First-principles data

Compound	Space group	Theory	Energy separation between the spin-up and spin-down valence band maxima [eV]	Absolute difference between majority- and minority-spin CBM energies [eV]
EuAl2Te4	P4/nbm	r²SCAN+rVV10	1.39	0.13
AgCu$_2$F$_8$	I222, No. 23	r²SCAN	0.13	0.84
rhombohedral PuYbO4	R-3m	r²SCAN+U	0.82	1.67
C$_4$H$_{14}$N$_2$O$_{10}$S$_2$V	P-1, No. 2	r²SCAN+U+rVV10	1.33	0.72
CsNaMnCl6	P312	r²SCAN+U+rVV10	0.01	1.75
CuMn$_2$CrO$_6$	P1, No. 1	r²SCAN+U	1.30	1.91
NaBaEuSi$_3$O$_9$	P2$_1$2$_1$2$_1$, No. 19	r²SCAN	0.58	3.78
K3MoF6	Fm-3m	r²SCAN+U	3.35	0.16
NiSc$_7$Br$_{12}$	R-3, No. 148	r²SCAN+rVV10	0.46	0.01
PbGaNpCl$_6$	P-31c, No. 163	r²SCAN+U	1.04	0.35
Li3MnRhO6	C2	r²SCAN+U	0.36	2.34
Ba2VF8	C2/m	r²SCAN+U	2.16	0.74
CsIn2VCl6	P21/c	r²SCAN+U+rVV10	0.04	1.53
Ba$_4$Co$_2$Se$_4$I$_5$	I4/m, No. 87	r²SCAN+rVV10	0.18	0.52
CsMoF$_6$	Immm, No. 71	r²SCAN+U	2.99	0.53
KLiCrCl$_6$	C2, No. 5	r²SCAN+U+rVV10	0.12	2.68
C$_8$H$_{22}$N$_8$NiO$_{10}$	P-1, No. 2	r²SCAN+rVV10	0.02	0.76
CdTcF$_6$	R-3, No. 148	r²SCAN	2.48	0.83
CoCrCl$_6$	C2, No. 5	r²SCAN+U+rVV10	0.26	0.11
Cu$_3$FeCmTi$_3$O$_{12}$	R-3, No. 148	r²SCAN+U	0.01	0.47
V$_{12}$O$_{29}$	P-1, No. 2	r²SCAN+U	1.68	0.03
Sr$_4$ScV$_3$O$_{12}$	I4/mmm, No. 139	r²SCAN+U	1.14	0.40
C28H28CoN2O12	P-1	r²SCAN+rVV10	0.79	0.00
Ce$_2$NpO$_6$	P-3m1, No. 164	r²SCAN+U	1.45	0.04